First-principles data

According to DFT-r2SCAN, HfNTe (P4/nmm) has a unit-cell volume of 134.7 Å³, a number of formula units Z of 2 and a volume per atom of 22.45 Å³.

According to r2SCAN+D3(BJ)-ATM, Ca3Ta2O8 (No. 12) has a unit-cell volume of 374.9 Å³ and a number of formula units Z of 2.

According to r2SCAN+rVV10, Heusler Ru2ZrSn has a unit-cell volume of 264.0 Å³ and a number of atoms in the cell of 16.

According to DFT-r2SCAN, Li4MgHf15N20 (No. 83) has a unit-cell volume (40 atoms) of 443.6 Å³.

According to DFT-r2SCAN, cubic perovskite CaPdH3 has a unit-cell volume of 50.65 Å³, a number of atoms in the cell of 5 and a volume per atom of 10.13 Å³.

According to r2SCAN+D3(BJ)-ATM, ScIn2N3 (P-3m1) has a unit-cell volume (6 atoms) of 72.64 Å³.

According to EAM (force field), Cu2Ag (No. 139) (remark: doubtful: it relaxed to a cell whose proportions differ from the given one's by over 8%) has a unit-cell volume of 82.05 Å³ and a number of formula units Z of 2.

According to MACE-MPA-0 (machine-learned potential), Cs3Cu2AuZr3N6 (No. 21) has a unit-cell volume (30 atoms) of 632.6 Å³.

According to PET-OMat-S (machine-learned potential), In4GaP3Bi2 (No. 44) has a unit-cell volume of 604.5 Å³, a number of formula units Z of 2 and a volume per atom of 30.22 Å³.

At the r2SCAN+U level, SrFe2SiO5 (No. 2) shows a unit-cell volume (72 atoms) of 918.0 Å³.

According to SevenNet-0 (machine-learned potential), NaPd4Sb2 (R-3m) has a unit-cell volume (hexagonal axes, 21 atoms) of 425.4 Å³.

At the DFT-r2SCAN level, HfTiNbAu (No. 99) shows a unit-cell volume of 73.08 Å³, a number of atoms in the cell of 4 and a volume per atom of 18.27 Å³.

At the rev-vdW-DF2 level, TiO2 (titania) (No. 59) shows a unit-cell volume of 68.22 Å³, a number of atoms in the cell of 6 and a volume per atom of 11.37 Å³.

According to DFT-HSE06, Ni3Ag (No. 221) has a unit-cell volume (Z = 1) of 50.03 Å³.

According to DFT-r2SCAN, CsLi2Cl2I (No. 11) has a unit-cell volume of 380.6 Å³ and a number of formula units Z of 2.

According to DFT-r2SCAN, LaPdAs (No. 194) has a unit-cell volume of 134.6 Å³ and a number of formula units Z of 2.

At the DFT-r2SCAN level, Tl5PbSi3 (No. 64) shows a unit-cell volume of 3881 Å³, a number of formula units Z of 16 and a volume per atom of 26.95 Å³.

At the rigid-ion Morse (force field) level, SnSi2O6 (No. 5) (remark: doubtful: it relaxed to a cell whose proportions differ from the given one's by over 8%) shows a unit-cell volume (Z = 2) of 266.8 Å³ and a volume per atom of 14.82 Å³.

At the DFT-r2SCAN level, AlIn3NP2As (No. 6) shows a unit-cell volume (8 atoms) of 173.7 Å³.

At the DFT-PBEsol level, LuFeSi (No. 139) shows a unit-cell volume of 194.9 Å³ and a number of atoms in the cell of 12.

According to DFT-r2SCAN, TiNbGe2Si2 (No. 5) has a unit-cell volume of 181.8 Å³ and a number of atoms in the cell of 12.

At the PET-OMAD-S (machine-learned potential) level, InGa5P2As4 (No. 6) shows a unit-cell volume (Z = 1) of 272.0 Å³.

At the DFT-r2SCAN level, Gd6SiS7 (R3) shows a unit-cell volume (hexagonal axes) of 906.4 Å³ and a number of atoms in the cell of 42.

According to DFT-r2SCAN, V4Fe (No. 12) has a unit-cell volume of 126.8 Å³ and a number of atoms in the cell of 10.